Computed values

With r²SCAN, we obtain for Ti2PtAl (space group P3m1) a density of states within about 0.2 eV of the Fermi energy of 0.703 states/eV per atom, a mean Fermi velocity ⟨vF⟩ of 2.711 10⁵ m/s, an intraband plasma frequency ωp (isotropic average) of 3.629 eV, a bare in-plane plasma frequency ωp,ab of 4.273 eV, a c-axis unscreened plasma energy of 1.728 eV and a directionally averaged resistivity–mean free path product of 14.29 10⁻¹⁶ Ω m².

With r²SCAN, we obtain for L12 HfAl3 a density of states within about 0.2 eV of the Fermi energy of 0.405 states/eV per atom and a mean Fermi velocity ⟨vF⟩ of 8.499 10⁵ m/s.

With GGA-PBE, we obtain for YNi2P2 (space group I4/mmm) a density of states within about 0.2 eV of the Fermi energy of 0.299 states/eV per atom.

With GGA-PBE, we obtain for SbB3N4 (space group P-43m) a density of states within about 0.2 eV of the Fermi energy of 0.372 states/eV per atom.

Calculations on Zr2TaHfN4 (space group P-6m2) (cell parameters taken from Zr2TaNbN4) with PW91 yield a density of states within about 0.2 eV of the Fermi energy of 0.371 states/eV per atom.

With r²SCAN, we obtain for WMoN (space group R3m) a density of states within about 0.2 eV of the Fermi energy of 0.524 states/eV per atom, a mean Fermi velocity ⟨vF⟩ of 3.997 10⁵ m/s, an intraband plasma frequency ωp (isotropic average) of 4.544 eV, a bare in-plane plasma frequency ωp,ab of 4.876 eV, a c-axis unscreened plasma energy of 3.794 eV and a directionally averaged resistivity–mean free path product of 11.11 10⁻¹⁶ Ω m².

With r²SCAN, we obtain for PtMg (space group P2_13) a density of states within about 0.2 eV of the Fermi energy of 0.357 states/eV per atom.

With r²SCAN, we obtain for AlB2-type NbB2 (space group P6/mmm) a density of states within about 0.2 eV of the Fermi energy of 0.337 states/eV per atom, a mean Fermi velocity ⟨vF⟩ of 8.421 10⁵ m/s, an intraband plasma frequency ωp (isotropic average) of 8.655 eV, a bare in-plane plasma frequency ωp,ab of 8.525 eV, a c-axis unscreened plasma energy of 8.908 eV and a directionally averaged resistivity–mean free path product of 6.028 10⁻¹⁶ Ω m².

Calculations on C15 SrRh2 with r²SCAN yield a density of states within about 0.2 eV of the Fermi energy of 1.047 states/eV per atom, an intraband plasma frequency ωp (isotropic average) of 4.489 eV and a directionally averaged resistivity–mean free path product of 9.447 10⁻¹⁶ Ω m².

With GGA-PBEsol, we obtain for WSiN2 (space group P3m1) a density of states within about 0.2 eV of the Fermi energy of 0.089 states/eV per atom, a Voigt–Reuss–Hill shear modulus of 124.2 GPa, an E_VRH of 327.2 GPa, a C11 of 447.0 GPa, a C12 of 285.2 GPa and a C13 of 169.5 GPa.

Calculations on ZrC2 (space group P6/mmm) with r²SCAN yield a density of states within about 0.2 eV of the Fermi energy of 0.293 states/eV per atom, a mean Fermi velocity ⟨vF⟩ of 8.628 10⁵ m/s, an intraband plasma frequency ωp (isotropic average) of 8.182 eV, a bare in-plane plasma frequency ωp,ab of 8.816 eV, a directionally averaged resistivity–mean free path product of 7.241 10⁻¹⁶ Ω m² and an in-plane ρ0 × λ (⊥ c) of 6.421 10⁻¹⁶ Ω m².

With GGA-PBEsol, we obtain for NbWC (space group P4/nmm) a density of states within about 0.2 eV of the Fermi energy of 0.472 states/eV per atom, a Voigt–Reuss–Hill shear modulus of 158.6 GPa, an E_VRH of 403.6 GPa, a C11 of 476.8 GPa, a C12 of 190.4 GPa and a C13 of 194.4 GPa.